Simulation summary

hexagonal gallium nitride, Si at the Ga position | r2SCAN with HSE06 band edges (remark: further charges may be stable) | (+1/0) level relative to the valence band maximum 3.17 eV | (+1/0) level's depth below the conduction band minimum 0.03 eV [lab value: GaN (P63mc): defect level below the conduction band = 0.02 eV (for Si, donor, activation energy, Hall effect); GaN (wurtzite, P63mc): defect level below the conduction band = 29 meV (for Si, donor, infrared spectroscopy)]
BaGeTeO6 [P-6c2], antisite Ge on the Te sublattice | hybrid DFT (HSE06) | (+1/-1) level relative to the valence band maximum 1.42 eV | (+1/-1) level's depth below the conduction band minimum 3.52 eV | (-1/-2) level relative to the valence band maximum 2.37 eV | (-1/-2) level's depth below the conduction band minimum 2.58 eV